Simulation summary

* ferrous pseudobrookite (Ti₂FeO₅): r²SCAN+U phonon mean free path at 50% cumulative lattice thermal conductivity at 300 K (BTE, r2SCAN+U) 53.2 nm, 4-phonon to total scattering rate ratio τ_4ph⁻¹/τ_tot⁻¹ for heat-carrying modes (phonon BTE, r2SCAN+U, 300 K) 8.0 %, r2SCAN+U lattice thermal conductivity at 300 K for a grain size of 50 nm, normalized to the bulk value 54.5 %
* GaZnPtIr [F4̄3m, No. 216]: r2SCAN meta-GGA intraband plasma frequency 5.84 eV, rms band velocity at the Fermi level 6.23 ×10⁵ m/s, λ × ρ0 12.4 ×10⁻¹⁶ Ω m²